Zr3CoAl3Sn2 [P-62m]
functional: r²SCAN
formation energy from the elements: -0.5 eV per atom

GdFeC2 [Amm2]
functional: r²SCAN
formation energy from the elements: -0.2 eV per atom

chalcopyrite lithium gallium telluride [I-42d]
functional: BLYP
formation energy from the elements: -0.7 eV per atom

In2ZnSiN4 [Pm]
functional: RPA@r2SCAN
formation energy from the elements: -0.3 eV per atom